tetragonal Pt3Si (space group P4/mbm); DFT-r2SCAN; resistivity times mean free path along worst axis 52.6 ×10⁻¹⁶ Ω m²
hexagonal Hf3Pd2PtGa3 (space group P-6); DFT-r2SCAN; resistivity times mean free path along worst axis 72.0 ×10⁻¹⁶ Ω m²
tetragonal ScHfFeNi (space group P4mm); DFT-r2SCAN; resistivity times mean free path along worst axis 17.6 ×10⁻¹⁶ Ω m²
monoclinic RhPdSb4 (space group P21/c); DFT-r2SCAN; resistivity times mean free path along worst axis 27.1 ×10⁻¹⁶ Ω m²
Sc4NiRh2Ga (space group R-3m); DFT-r2SCAN; resistivity times mean free path along worst axis 12.8 ×10⁻¹⁶ Ω m²
tetragonal Ca2Ni4GeP3 (space group P-4m2); DFT-r2SCAN; resistivity times mean free path along worst axis 15.1 ×10⁻¹⁶ Ω m²
tetragonal BaAg3Sn (space group I4mm); DFT-r2SCAN; resistivity times mean free path along worst axis 28.8 ×10⁻¹⁶ Ω m²
orthorhombic MgFeGe (space group Pnma); DFT-r2SCAN; resistivity times mean free path along worst axis 51.4 ×10⁻¹⁶ Ω m²
orthorhombic Ru5Rh3 (space group Pmm2); DFT-r2SCAN; resistivity times mean free path along worst axis 7.80 ×10⁻¹⁶ Ω m²
hexagonal Hf3NiCu2Al3 (space group P-62m); DFT-r2SCAN; resistivity times mean free path along worst axis 49.2 ×10⁻¹⁶ Ω m²
orthorhombic HfNb2Fe (space group Cmcm); DFT-r2SCAN; resistivity times mean free path along worst axis 20.8 ×10⁻¹⁶ Ω m²; spin polarisation of current 10 %
Sr2PtAu (space group Amm2); DFT-r2SCAN; resistivity times mean free path along worst axis 35.3 ×10⁻¹⁶ Ω m²
orthorhombic Ca2Pd5Bi3 (space group Cmc21); DFT-r2SCAN; resistivity times mean free path along worst axis 95.4 ×10⁻¹⁶ Ω m²
La6CoPtIn2 (space group P-1); DFT-r2SCAN; resistivity times mean free path along worst axis 46.0 ×10⁻¹⁶ Ω m²
orthorhombic Zr3Ir2Si3 (space group Cmcm); DFT-r2SCAN; resistivity times mean free path along worst axis 18.5 ×10⁻¹⁶ Ω m²
Ca8AuGa2 (space group C2/m); DFT-r2SCAN; resistivity times mean free path along worst axis 65.0 ×10⁻¹⁶ Ω m²
orthorhombic Sc3FeGa5 (space group Amm2); DFT-r2SCAN; resistivity times mean free path along worst axis 32.3 ×10⁻¹⁶ Ω m²; spin polarisation of current -20 %
LaMgCoGe2 (space group I-4m2); DFT-r2SCAN; resistivity times mean free path along worst axis 52.8 ×10⁻¹⁶ Ω m²
orthorhombic SrAu2In5 (space group Immm); DFT-r2SCAN; resistivity times mean free path along worst axis 21.8 ×10⁻¹⁶ Ω m²
monoclinic Sc2Co2Sn (space group C2/c); DFT-r2SCAN; resistivity times mean free path along worst axis 43.9 ×10⁻¹⁶ Ω m²
Fe5Pd2Pt5 (space group C2/m); DFT-r2SCAN; resistivity times mean free path along worst axis 19.7 ×10⁻¹⁶ Ω m²; spin polarisation of current 64 %
orthorhombic Sc5Zr5Sn6 (space group Amm2); DFT-r2SCAN; resistivity times mean free path along worst axis 49.4 ×10⁻¹⁶ Ω m²
VCoNiGa (space group I-4m2); DFT-r2SCAN; resistivity times mean free path along worst axis 18.4 ×10⁻¹⁶ Ω m²; spin polarisation of current 97 %
YNi2Sn2 (space group C2/m); DFT-r2SCAN; resistivity times mean free path along worst axis 12.4 ×10⁻¹⁶ Ω m²
tetragonal YPtCuSi2 (space group I-4m2); DFT-r2SCAN; resistivity times mean free path along worst axis 16.2 ×10⁻¹⁶ Ω m²
monoclinic SrLaY2Se4 (space group P2/m); r2SCAN+rVV10; resistivity times mean free path along worst axis 19.3 ×10⁻¹⁶ Ω m²
orthorhombic CaYGa (space group Cmcm); DFT-r2SCAN; resistivity times mean free path along worst axis 45.7 ×10⁻¹⁶ Ω m²; spin polarisation of current 47 %
YSc4S4 (space group C2/m); DFT-r2SCAN; resistivity times mean free path along worst axis 24.9 ×10⁻¹⁶ Ω m²
tetragonal Ba2NiPt3Sn4 (space group P-4m2); DFT-r2SCAN; resistivity times mean free path along worst axis 41.2 ×10⁻¹⁶ Ω m²
rhombohedral Ba2CaMg9 (space group R-3m); DFT-r2SCAN; resistivity times mean free path along worst axis 19.3 ×10⁻¹⁶ Ω m²
tetragonal Zr4RhAl (space group I422); DFT-r2SCAN; resistivity times mean free path along worst axis 29.0 ×10⁻¹⁶ Ω m²
hexagonal SmCuPb (space group P63mc); DFT-r2SCAN; resistivity times mean free path along worst axis 144 ×10⁻¹⁶ Ω m²